DFT results

1. PbSrHf2O6 (space group I-42m): PBE cell volume 282.5 Å³, number of formula units Z 2
2. CoNiRu (space group P3m1): r2SCAN cell volume 71.15 Å³, number of atoms in the cell 6
3. ScIr2Ga (space group Fm-3m): PBEsol cell volume 236.4 Å³, number of formula units Z 4
4. GaB3N2As2 (space group R3m): PET-OMat-S (machine-learned potential) cell volume (hexagonal axes) 275.7 Å³, number of atoms in the cell 24
5. NbBeB (space group P63/mmc): PBE cell volume 60.60 Å³, number of atoms in the cell 6, volume per atom 10.10 Å³
6. AsFHfO<sub>4</sub> (space group C2/m): SevenNet-0 (machine-learned potential) cell volume 368.8 Å³, number of atoms in the cell 28
7. Li<sub>3</sub>NaS<sub>4</sub>Ti (space group P-43m): PET-MAD-S 1.6 (machine-learned potential) cell volume (9 atoms) 205.8 Å³, volume per atom 22.87 Å³
8. NaAuBaTe2 (space group P2/c): optPBE-vdW cell volume 365.3 Å³, number of atoms in the cell 10, volume per atom 36.53 Å³
9. Cr<sub>2</sub>Na<sub>2</sub>Te<sub>6</sub>V (space group C2/m): r2SCAN+rVV10 cell volume (22 atoms) 601.0 Å³
10. Cd<sub>2</sub>SSe (space group P4/mmm): PBEsol cell volume 84.35 Å³, number of atoms in the cell 4
11. Sm5CuBi3 (space group P63/mcm): PBEsol cell volume (18 atoms) 486.0 Å³
12. Rh2Sb (space group Fm-3m): r2SCAN cell volume 215.9 Å³, number of formula units Z 4, volume per atom 17.99 Å³
13. ScPd2Pb (space group Fm-3m): AM05 cell volume 285.3 Å³, number of formula units Z 4
14. Br<sub>3</sub>Y<sub>2</sub> (space group C2/m): r2SCAN+rVV10 cell volume (20 atoms) 589.6 Å³
15. 10H-CSi (space group P3m1): r2SCAN cell volume (Z = 10) 206.4 Å³
16. MnCuGe (space group F-43m): r2SCAN cell volume 195.2 Å³, number of formula units Z 4